a fit to the RPA's screening (on r2SCAN's bands) predicts that Ca2SiO4 (space group Cm) has an inverse range of the screening of 1.41 Å⁻¹.

a fit to the RPA's screening (on r2SCAN's bands) predicts that triclinic MgMo3S4 (space group No. 2) has an inverse range of the screening of 1.37 Å⁻¹.

a fit to the RPA's screening (on r2SCAN's bands) gives kesterite-type Cu2ZnSiSe4 an inverse range of the screening of 1.24 Å⁻¹.

a fit to the RPA's screening (on r2SCAN's bands) predicts that monoclinic NaTaSiO5 (space group No. 15) has an inverse range of the screening of 1.35 Å⁻¹.